Calculated properties

| crystal | symmetry | case | theory | remark | result |
|---|---|---|---|---|---|
| Pd4Pt4Sn | I4/mmm | - | DFT (r2SCAN) | - | CIE L* 85; a* value 0.00; CIE 1976 b* coordinate 4; CIELAB chroma 4 |
| orthorhombic Cr2Y2S5 | Pca21 | - | r²SCAN+rVV10 | - | largest atomic magnetic moment 3.34 μB; magnetic polarization J 0.00 T; ferromagnetic stabilization energy relative to the lowest competing magnetic order -34 meV per magnetic atom |
| monoclinic ScY5N6 | C2/m | S at the N position, Wyckoff site 8j, x = 0.24, y = 0.34, z = 0.75, optimal growth conditions for forming the defect | r²SCAN with HSE06 band edges | - | defect formation energy E^f for a mid-gap Fermi level -0.04 eV |
| monoclinic InCsP | C2/m | - | DFT (r2SCAN) | - | E_form -0.5 eV atom⁻¹ |
| tetragonal SnNiAg2 | P4/nmm | - | DFT (r2SCAN) | - | lowest optical phonon frequency at Γ (imaginary shown as negative) 69.99 cm-1 |
| tetragonal CdAg2SiS4 | I-42m | - | DFT (PBEsol) | doubtful | static dielectric constant 10 |
| monoclinic MgAg2SiSe3S | Cm | - | phonons at Γ and the response to a field (r²SCAN) | - | DC dielectric constant specified in the AMSET settings 8.4; effective polar optical phonon energy 31 meV |
| tetragonal Cr2La3N6 | I4/mmm | - | DFT (r2SCAN) | - | magnetization M 0.0 Bohr magnetons per atom |
| monoclinic TiGa2O5 | C2/c | - | DFT (r2SCAN) | - | rms displacement of O along the a axis at 298 K 0.079 Å; rms displacement u_rms of O along [010] at T = 298 K 0.073 Å; root-mean-square displacement of oxygen along the c axis at 298 K 0.074 Å |
| beta-Ga2O3 | C2/m | Ca on Ga's site next to Mg on Ga's site | hybrid DFT (HSE06) | - | association energy for (Ca(Ga)-Mg(Ga))^{×} from Ca(Ga)^{×} + Mg(Ga)^{×} (positive if bound) 0.18 eV; association energy for (Ca(Ga)-Mg(Ga))′ from Ca(Ga)′ + Mg(Ga)^{×} (positive if bound) -0.09 eV; association energy for (Ca(Ga)-Mg(Ga))′′ from Ca(Ga)′ + Mg(Ga)′ (positive if bound) -0.46 eV |
| monoclinic Cr(HSeO3)(SeO3)·2H2O | Pc | - | r²SCAN+U+rVV10 | - | magnetization M 0.2 Bohr magnetons per atom |
| tetragonal RuZnSr2O6 | I4/m | - | hybrid DFT (HSE06) | - | theoretical smallest valence-to-conduction band separation at the same k-point 0.48 eV |
| Sc3ZnO | Cmcm | - | DFT (r2SCAN) | - | intraband plasma frequency 2.41 eV; rms electron group velocity at E_F 2.96 ×10⁵ m/s; product of resistivity and mean free path 27.7 ×10⁻¹⁶ Ω m²; minimum plasma frequency 0.98 eV; ħω_p (max) 3.60 eV; ρ_0λ along the best axis 13.9 ×10⁻¹⁶ Ω m² |
| orthorhombic SrB2C8 | Pnna | - | hybrid DFT (HSE06) | - | theoretical band gap 0.6 eV |
| monoclinic NpBa2K3S6 | C2/m | - | hybrid DFT (HSE06) | - | theoretical smallest valence-to-conduction band separation at the same k-point 1.75 eV |
| monoclinic PtSr2TeO6 | C2/m | - | DFT (r2SCAN) | - | CBM effective mass 2.29 m0 |
| Ce3AmV4O16 | P-4m2 | - | r²SCAN+U | - | local magnetic moment on Am 5.57 μB |
| MgZnTe2 | P-4m2 | - | hybrid DFT (HSE06) | - | theoretical band gap 2.5 eV |
| V2MoMn | F-43m | - | HSE03 | - | lowest optical phonon frequency at Γ (imaginary shown as negative) 246.9 cm-1 |
| monoclinic NiTlRbBr4 | P21/m | - | r²SCAN+U+rVV10 | - | absolute local spin moment on Ni including SOC 1.63 μB |
| orthorhombic CoMo | Pmma | - | HSEsol | - | lowest optical phonon frequency at Γ (imaginary shown as negative) 74.43 cm-1 |
| monoclinic ZrHf2Ca3As6 | C2/m | - | DFT (r2SCAN) | - | CIE L* 71; a* value 0.00; CIE 1976 b* coordinate 18; CIELAB chroma 18 |
| AgBiO3 | R-3 | holes | r²SCAN with spin–orbit coupling | The undoped crystal's own electrons and holes change the coefficient by 10 μV/K or more up to 10²¹ per cm³ at 300 K, up to 10²¹ at 600 K and up to 10²¹ at 900 K, and the second set's often at heavier doping and lower temperature too. Those values, of which some even have their sign reversed, hang on the overlap, and on giving electrons and holes the same relaxation time. r2SCAN can close a real gap. HSE06 gives these bands no gap | Seebeck coefficient at room temperature and a carrier concentration of 1e+18 cm⁻³ -20 μV K⁻¹; Seebeck coefficient at room temperature and a carrier concentration of 1e+19 cm⁻³ -19 μV K⁻¹; Seebeck coefficient at room temperature and a carrier concentration of 1e+20 cm⁻³ -9 μV K⁻¹; Seebeck coefficient at room temperature and a carrier concentration of 1e+21 cm⁻³ 56 μV K⁻¹ |
| tetragonal magnesium boron nitride(110) surface | P4/mmm | 4.4 Å thick layer | SCAN+rVV10 | - | E_vac − E_CBM 3.0 eV |
| InGa4Al2P7 | R3m | neutral Ga-on-P antisite (site 4 of 7), 42-atom cell, from the pure elements | DFT (r2SCAN) | - | E_form 3.0 eV |
| Au2Cu3 | R-3m | (0001) surface, 7.1 Å film | hybrid DFT (HSE06) | doubtful | near-Fermi-level density of states (DOS, window half-width ≈ 0.2 eV) 0.155 states/eV per atom |
| monoclinic C15H12Cl2N2O3 | Cc | - | r²SCAN+rVV10 | - | energy above the ground-state hull 321 meV/atom; E_coh per atom 5.01 eV atom⁻¹; volumetric mass density 1.62 g/cm3 |
| monoclinic NaCaSiO4H | P21 | interstitial O, in the growth limit that most favours this defect | r²SCAN with HSE06 band edges | further charges may be stable | formation energy at the VBM for charge state +1 1.30 eV; formation energy at the VBM for charge state 0 2.52 eV; formation energy at the VBM for charge state -1 5.80 eV; formation energy at the VBM for charge state -2 8.49 eV |
| tetragonal Al6Fe5 | I4/mmm | - | DFT (r2SCAN) | - | bulk modulus 123 GPa |
| tetragonal Cr5B2P | I4/mcm | - | DFT (r2SCAN) | - | distance between nearest boron atoms 1.84 Å; Cr–B nearest-neighbor distance 2.17 Å; Cr–P nearest-neighbor distance 2.37 Å |
| monoclinic potassium chromite | C2/m | - | hybrid DFT (HSE06) | - | theoretical largest energy gap near the Fermi level 4.765 eV; theoretical electronic gap between occupied and empty levels 4.765 eV; largest atomic spin magnetic moment 2.873 μB |
| orthorhombic NiSi(111) on top of cubic Xe(100) | - | - | r²SCAN+rVV10 | this method failed a lab check: work of separation | work of separation W_sep 0.22 J m⁻² |